HSE gives huntite-type B4Fe3GdO12 an elastic constant C33 of 216 GPa, an elastic constant C44 of 51.1 GPa and an elastic constant C66 of 76.1 GPa.
r²SCAN gives AgAu5Al2 [Immm] an incompressibility of 119 GPa.
r²SCAN+rVV10 predicts that orthorhombic F6NbZn [#62] (remark: the magnetic order is undecided) has a highest magnetic moment on any atom of 0.50 μB, a magnetic polarization J of 0.00 T and an energy of the lowest non-ferromagnetic order relative to the ferromagnetic state of 0.0 meV per magnetic atom.
r²SCAN predicts that tetragonal Ga5IrU [#123] has a theoretical density of 10.2 g cm⁻³.
r²SCAN predicts that orthorhombic CdK2Sn [#63] (at 300 K) has a frequency below which phonons contribute 50% of κL in 100 nm grains of 31 1/cm and a frequency below which phonons contribute 90% of κL in 100 nm grains of 94 1/cm.
r²SCAN+rVV10 predicts that P63/mmc AuSn(0001) on P-3m1 Ge2Sb2Te5(0001) (remark: this method failed a lab check: work of separation) has an ideal work of separation of 1.12 J/m2.
r²SCANh gives monoclinic O7SnTi3 [#11] an E_form of -2.96 eV per atom.
r²SCAN gives rhombohedral CNNaO [#160] a misfit strain for the best symmetry-preserving match to GaN(0001) of 2.7 %, a minimum matching area on GaN(0001) within 2% lattice mismatch of 79 Å², an epitaxial strain on GaN(0001) (best simple symmetry-preserving lattice match) of 11.1 % and an epitaxial strain on GaN(0001) (best simple match) of 11.1 %.
r²SCAN gives rhombohedral CrIn2S6Sc [#146] a single-crystal elastic constant C15 of -0.3 GPa.
r²SCAN predicts that monoclinic PdPt3Y4 [#6] has an E_form of -1.25 eV per atom.
LDA predicts that a two-dimensional structure of Se2SnZn (+3.6% biaxial strain in its plane) (remark: doubtful) has a VBM depth below vacuum of 5.75 eV.
r²SCAN+rVV10 gives triclinic C11H15NO7S2V [#2] a m*h,a of 13 m0.